[r²SCAN] ClF5 (Cmc2_1, No. 36): conventional cell volume (24 atoms) = 348.7 Å³
[r²SCAN+rVV10] ZrVSb (P4/nmm, No. 129): unit cell volume = 115.0 Å³, number of atoms in the cell = 6
[rev-vdW-DF2] Mo4Se3Te5 (Pm, No. 6): unit cell volume = 281.8 Å³, number of formula units Z = 1, volume per atom = 23.48 Å³
[GFN1-xTB (tight binding)] ScGa5N6 (Cm, No. 8): unit cell volume (Z = 2) = 296.3 Å³
[HSE06] Sr3TiGe2O9 (P-3m1, No. 164): volume of the unit cell = 168.3 Å³, number of atoms in the cell = 15
[r²SCAN] rocksalt CrTe: unit cell volume (8 atoms) = 188.4 Å³
[HISS] InGaAsP (P-4m2): unit-cell volume = 190.0 Å³, number of atoms in the cell = 8
[GFN1-xTB (tight binding)] Si7C (P-43m, No. 215): conventional cell volume (Z = 1) = 151.1 Å³, volume per atom = 18.89 Å³